{"compound": "MgCN2 (magnesium cyanamide)", "space_group": "P63/mmc, #194", "method": "GGA-PBEsol", "lowest zone-centre optic mode frequency (negative when imaginary) [cm-1]": 30.34, "directionally averaged lattice thermal conductivity κ_L at 300 K [W/mK]": 21.77, "phonon thermal conductivity perpendicular to the c-axis at 300 K [W/mK]": 21.62, "lattice thermal conductivity κ_L along c at 300 K [W/mK]": 22.06, "lattice thermal conductivity (κ_xx + κ_yy + κ_zz)/3 at 300 K with one isotope per element [W/mK]": 22.36}
{"compound": "AgHg2InSe4", "space_group": "I-42m", "system": "neutral H interstitial, 32-atom cell", "method": "HSE06 hybrid DFT", "calculated widest band gap in the vicinity of the Fermi level [eV]": 0.347, "calculated E_LUMO − E_HOMO [eV]": 0.000}